Computed values

* monoclinic indium orthoniobate, vanadium atom occupying a niobium lattice site: HSE06 E_ZPL (hole capture, initial charge -1) 2.88 eV, structural relaxation energy after a defect of charge -1 captures a hole 0.96 eV, mean phonon energy of the q → q + 1 hole-capture transition with q = -1 78 meV, HR factor S, lower limit (h⁺ capture, charge state -1) 12.3, classical activation energy for non-radiative capture of a hole by the defect with charge -1 0.96 eV, luminescence band maximum for radiative capture of a hole by the defect with charge -1 1.92 eV
* orthorhombic RbCuTiSe₂S (space group Cmcm, no. 63): r2SCAN plasma frequency ω_p 0.67 eV, root mean square (RMS) electron velocity on the Fermi surface 2.18 ×10⁵ m/s, bulk resistivity × electron mean free path 272 ×10⁻¹⁶ Ω m², smallest principal plasma frequency 0.14 eV, ħω_p (max) 1.08 eV, ρλ product along the best axis 108 ×10⁻¹⁶ Ω m²
* cubic RuPdSi (space group F4̄3m, no. 216): LDA (remark: without LO-TO splitting) maximum zone-center phonon frequency (no LO-TO splitting) 378 1/cm
* monoclinic K₂AgAs₃Se₆ (space group P2₁/c, no. 14), interstitial selenium (Seᵢ), in the growth that favours it most: r²SCAN+rVV10 with HSE06 band edges (remark: further charges may be stable) defect formation energy at the valence band maximum (q = +2) 0.23 eV, defect formation energy at the valence band maximum (q = +1) 0.57 eV, defect formation energy at the valence band maximum (q = 0) 1.02 eV, defect formation energy at the valence band maximum (q = -1) 2.47 eV, defect formation energy at the valence band maximum (q = -2) 3.92 eV
* trigonal diiron trioxide (Fe₂O₃) (space group P3̄1c, no. 163): r²SCAN+U density ρ 4.96 g cm⁻³, energy relative to competing phases 94 meV per atom; vs expt.: Fe2O3 (hematite, R-3c): density = 5.1 g/cm³ (natural mineral)
* monoclinic SrZn₂Sn₂ (space group P2₁/m, no. 11): r2SCAN principal component of the electric field gradient at the strontium site 1.69 ×10²¹ V/m², asymmetry parameter of the electric field gradient at Sr 0.08, Sr quadrupolar coupling constant C_Q (absolute value) 12.5 MHz, position of the highest-frequency peak in the strontium NQR spectrum 2.08 MHz
* monoclinic InGa₂Sb₃ (space group Cc, no. 9), neutral vacant gallium site (VGa), site 4a at 0.5 0.25 1.0, Ga-rich: r²SCAN+rVV10 ΔE_f without atomic relaxation 2.75 eV
* tetragonal La₄Pt₃O₈ (space group I4/mmm, no. 139): PBEsol min. optical phonon freq. at Γ (imag. as negative) -93.00 1/cm
* Na2BaSrB2O6 (space group Cm), +2% biaxial strain in the (100) plane: HSE06+BSE binding energy E_b of the lowest-energy direct exciton 0.783 eV, refractive index at 589 nm including excitonic effects 1.802
* tetragonal BaY₂PtO₅ (space group P4/mbm, no. 127): r2SCAN magnetic moment per atom 0.00 μB per atom
* R-3c IrF3(01-12) on Pnma LaRhO3(110): r²SCAN+rVV10 with HSE06 band edges valence-band edge of IrF₃ above that of LaRhO₃ 0.0288 eV, conduction-band edge of IrF₃ above that of LaRhO₃ 1.11 eV
* Li2PbGeBr6 (space group R3): r²SCAN+rVV10 volume per atom 27.8 Å^3/atom
* C4H10N4Si (space group P21): r²SCAN+rVV10 energy above the hull (EAH) 299 meV per atom, atomization energy per atom 4.22 eV/atom, density ρ 1.26 g cm⁻³
* Ni(001) on LaPO4(001) (monazite structure): r²SCAN+rVV10 (remark: this method failed a lab check: a work of adhesion's change between two substrates) work of separation (WoS) 1.10 J m⁻², work of adhesion W_ad (at most 2γ_metal) 1.10 J m⁻², θ_c 129 degrees
* orthorhombic NaLi₂O₉ (space group Imm2, no. 44): r2SCAN heat of formation -0.60 eV/atom
* Sr2NiMoO6 (space group P21/c): r²SCAN+U magnetic moment per atom 0.00 μB per atom
* trigonal La₂Ni₆Al (space group P3̄m1, no. 164): r2SCAN reflectance at 450 nm 50 %, reflectance at 550 nm 58 %, reflectance at 633 nm 59 %, reflectance at 650 nm 59 %
* orthorhombic Y₃InTe₂ (space group Immm, no. 71): r²SCAN+rVV10 density ρ 6.02 g cm⁻³, energy relative to competing phases 17 meV per atom, atomization energy per atom 4.72 eV/atom, total DOS at the Fermi energy 0.22 per eV per atom
* Zn6S2TeSe3 (space group P1), +1.5% uniaxial strain along [001], other dimensions held: mBEEF computed VBM–CBM gap 2.01 eV
* tetragonal Cd₂AsI (space group I4̄2d, no. 122): PBEsol modulus of rigidity 10 GPa, Young modulus 28 GPa
* yttrium antimonide contact to 4H-SiC(0001): r2SCAN interface energy E_int 1.70 J m⁻²
* tetragonal V₄CrRu₅ (space group P4/mmm, no. 123): r²SCAN with spin–orbit coupling magnetocrystalline anisotropy constant 0.64 MJ/m³, E_MAE 0.18 meV per magnetic atom, spin magnetization 0.10 T
* rhombohedral Nb₃MoS₈ (space group R3m, no. 160): r2SCAN (remark: doubtful: it includes the strain energy of another functional's geometry) E_mix (ref. MoS₂ and NbS₂, both R3m) 6.283 meV per atom
* trigonal Cd₂Hg₂STe₃ (space group P3m1, no. 156): LDA min. optical phonon freq. at Γ (imag. as negative) 16.75 1/cm
* orthorhombic strontium dioxide (SrO₂) (space group Immm, no. 71): HSE06+BSE binding energy E_b of the lowest-energy direct exciton 2.031 eV
* tetragonal Cs₃CdBr₅ (space group I4/mcm, no. 140): r²SCAN+rVV10 Cs 5p electron count per atom (filled states) 6.0, mean energy of the filled cesium 5p states measured from the valence band edge -6.79 eV, Cd 4d electron count per atom (filled states) 10, mean energy of the filled cadmium 4d states measured from the valence band edge -7.46 eV, Br 4p electron count per atom (filled states) 5.7, mean energy of the filled bromine 4p states measured from the valence band edge -1.22 eV
* rhombohedral CeV₃(BO₃)₄ (space group R32, no. 155): r²SCAN+U heat of formation -2.81 eV/atom
* KNdP4O12 (space group P21): HSE06 (remark: 4f levels left out) computed VBM–CBM gap 7.40 eV
* triclinic C₂H₁₈CoN₂O₁₂S₂ (space group P1̄, no. 2): r²SCAN+U+rVV10 effective valence band density of states (300 K) 8.3e+20 cm^-3, energy separation to the next valence band of the same spin 0.25 eV, magnitude of the VBM offset between spin channels 0.48 eV
* ZrMoMn (space group Imma), (011) surface: r2SCAN specific surface energy 2.38 J m⁻²
* tetragonal Cu₂Al₃ (space group I4/mmm, no. 139): rev-vdW-DF2 DOS within ~0.2 eV of E_F 0.342 states/eV per atom
* C12H17Cl2NO4 (space group P-1): r²SCAN+rVV10 electron density-of-states effective mass 7.7 m_0, effective density of states at the conduction band edge at 300 K 5.3e+20 cm^-3, CB1–CB2 separation 0.23 eV, valence-band hole effective mass 13 m_0, m_h* (DOS) 8.6 m_0, effective valence band density of states (300 K) 6.4e+20 cm^-3